Calculated properties

compound  symmetry  functional  remark  result
ScRh4Al3  Pmmm  MS-PBEl  -  conventional cell volume (8 atoms) 112.8 Å³
CaEuFe4Si4  Cmmm, #65  DFT (r2SCAN)  doubtful: it relaxed to a cell whose proportions differ from the given one's by over 8%  conventional cell volume (Z = 2) 317.4 Å³
PbSn(BO3)2  R-3, #148  hybrid DFT (HSE06)  -  conventional cell volume (hexagonal axes, 30 atoms) 365.1 Å³
Nb2SSe2Te  P3m1, #156  vdW-DF-C09  -  conventional cell volume 134.2 Å³; number of formula units Z 1
Zr3Mo2N6  P-6m2  DFT (r2SCAN)  -  conventional cell volume (11 atoms) 121.1 Å³
ordered In0.5Ga0.5Te  I222, #23  DFT (PBEsol)  -  conventional cell volume 454.6 Å³; number of atoms in the cell 16
La6Pb3O2  I4/mmm, #139  hybrid DFT (HSE06)  -  conventional cell volume 649.7 Å³; number of formula units Z 2
full-Heusler LuNi2Sn  -  vdW-DF-cx  -  conventional cell volume 254.7 Å³; number of formula units Z 4
rock-salt ScN  Fm-3m  DFT (PBEsol)  -  conventional cell volume 89.47 Å³; number of atoms in the cell 8
SnBiS  C2/m, #12  vdW-DF-cx  -  conventional cell volume 360.5 Å³; number of atoms in the cell 12; volume per atom 30.04 Å³
AgZn  R-3m, #166  DFT (PBEsol)  -  conventional cell volume (hexagonal axes, Z = 3) 92.15 Å³
disodium carbonate  C2/m, #12  PET-OMat-S (machine-learned potential)  -  conventional cell volume 288.2 Å³; number of formula units Z 4
Ti2CuB2  P4/mbm, #127  TPSS  -  conventional cell volume (10 atoms) 106.4 Å³; volume per atom 10.64 Å³
Ra2CuScO4  P4/mmm  DFT (r2SCAN)  -  conventional cell volume 141.0 Å³; number of formula units Z 1
WMo2C3  P-6m2, #187  DFT (r2SCAN)  -  conventional cell volume 62.19 Å³; number of formula units Z 1; volume per atom 10.37 Å³
Ba2AlBi2  Ibam, #72  r2SCAN+rVV10  -  conventional cell volume (20 atoms) 762.8 Å³; volume per atom 38.14 Å³
K2HgSiSe4  I-42m  MACE-MPA-0+D3(BJ) (machine-learned potential)  -  conventional cell volume (Z = 2) 435.6 Å³
elemental nitrogen  P6_3/mmc, #194  DFT (LDA)  -  conventional cell volume (4 atoms) 71.71 Å³; volume per atom 17.93 Å³
Nb2Mn3Ge  P6_3/mmc, #194  hybrid DFT (HSE06)  doubtful  conventional cell volume (Z = 2) 194.7 Å³
CaIn2Si2  P-3m1, #164  OFR2  -  conventional cell volume (Z = 1) 119.5 Å³; volume per atom 23.90 Å³
KSc2F7  Cmmm, #65  r2SCAN+rVV10  -  conventional cell volume 276.0 Å³; number of atoms in the cell 20
ordered NbAs0.25P0.75  Pmm2, #25  hybrid DFT (HSE06)  -  conventional cell volume 128.4 Å³; number of atoms in the cell 8; volume per atom 16.05 Å³
C26H22Br2N2O4  P-1, #2  r2SCAN+rVV10  -  conventional cell volume (56 atoms) 555.5 Å³; volume per atom 9.920 Å³
KPd2Te3  R-3m, #166  r2SCAN+rVV10  -  conventional cell volume (hexagonal axes, 36 atoms) 1051 Å³; volume per atom 29.19 Å³
GaSbP2  P-4m2, #115  PBE+D3(BJ)  -  conventional cell volume (4 atoms) 97.74 Å³
orthorhombic zinc silicon nitride  Pna2_1, #33  MACE-MPA-0 (machine-learned potential)  -  conventional cell volume 170.1 Å³; number of formula units Z 4; volume per atom 10.63 Å³
PbSb2O6-type calcium metaantimonate  -  hybrid DFT (HSE06)  -  conventional cell volume 121.2 Å³; number of atoms in the cell 9
LiNdO2  R-3m, #166  DFT (r2SCAN)  -  conventional cell volume (hexagonal axes, 12 atoms) 164.5 Å³
HfTi2C  Cmmm, #65  DFT (PBEsol)  -  conventional cell volume 121.4 Å³; number of atoms in the cell 8
CuCd2InSe4  Cm, #8  r2SCAN+rVV10  -  conventional cell volume (16 atoms) 419.8 Å³
AcPt2  I4_1/amd, #141  DFT (r2SCAN)  -  conventional cell volume 296.9 Å³; number of atoms in the cell 12; volume per atom 24.74 Å³
Cr3Te4  C2/m, #12  PET-OMat-S (machine-learned potential)  -  conventional cell volume 348.4 Å³; number of atoms in the cell 14